Computed values

Within r²SCAN+rVV10, rhombohedral Mg₂SeBr₂ (No. 166) (at 300 K) is found to have a median speed (heat carriers along the best direction) of 1.9 km/s and a median lifetime (heat carriers along the best direction) of 7.7 ps. orthorhombic La₂O₂(CO₃) (No. 40) was studied in r2SCAN, where its electrons per atom (filled shells, La 5d) equals 1.1, its band centre from the valence band top (filled shells, La 5d) equals -1.95 eV, its electrons per atom (filled shells, La 4f) equals 0.2, its band centre from the valence band top (filled shells, La 4f) equals -1.04 eV, its electrons per atom (filled shells, C 2p) equals 1.4 and its band centre from the valence band top (filled shells, C 2p) equals -6.09 eV.